DFT results

Calculations on As7LiNa6S14Sc14 [R-3, no. 148] with r2SCAN+rVV10 yield a crystallographic density Dx of 3.43 g cm⁻³, an energy relative to competing phases of 45 meV/atom and an energy of cohesion of 4.99 eV atom⁻¹.

Calculations on Cl20Cs3MnZr7 [R-3c, no. 167] with r2SCAN+rVV10 yield a stiffness matrix element C11 of 36.4 GPa, a stiffness matrix element C12 of 12.6 GPa, a stiffness matrix element C13 of 13.7 GPa, a stiffness matrix element C33 of 43.2 GPa, a stiffness matrix element C44 of 16.0 GPa and a stiffness matrix element C14 of -2.3 GPa.